Computed values

- B4 Fe2 Ir2 Rh1 Y2 in Fmmm: r²SCAN Bader partial charge averaged over Y sites 1.78 e, Bader partial charge averaged over Fe sites -0.09 e, Bader partial charge averaged over Rh sites -0.56 e, Bader partial charge averaged over Ir sites -0.66 e, Bader partial charge averaged over B sites -0.38 e
- In1 Ir2 Sb1 Ta2 in I-42d: r2SCAN shifted to the HSE06 gap RI at 589 nm (polarization ⊥ c) 4.95, RI at 589 nm (along c) 4.96
- Hg2CdTe2Se in Cmc21: r2SCAN+rVV10 average Bader volume per Hg atom 29.0 Å^3, average Bader volume per Cd atom 23.7 Å^3, average Bader volume per Te atom 40.2 Å^3, average Bader volume per Se atom 33.4 Å^3
- Cu1 Ga3 P2 Se2 in P-4m2, at 300 kelvin: r²SCAN heat-carrier mean free path (median) 170 nm, median velocity of the phonons responsible for heat conduction 2.5 km/s, median heat-carrier lifetime 49 ps
- La2 O6 Ti1 V1 in P21/c: r2SCAN+U m_e* 2.60 m_e
- Bi3 Cu1 Ti5 in P63/mcm: r²SCAN plasma energy 2.49 eV, RMS Fermi velocity 2.92 ×10⁵ m/s, resistivity–mean free path product (ρλ) 23.8 ×10⁻¹⁶ Ω m², lowest plasma frequency ω_p 2.14 eV, maximum plasma frequency 3.08 eV, ρλ product along the best axis 15.6 ×10⁻¹⁶ Ω m²
- Fe1 La2 P3 Rh4 in P-4m2: GGA-PBEsol calculated band gap 0.00 eV
- Kr in P63/mmc: PET-OMat-S+D3(BJ) (machine-learned potential) lowest optical phonon frequency at Γ (imaginary shown as negative) 18.71 1/cm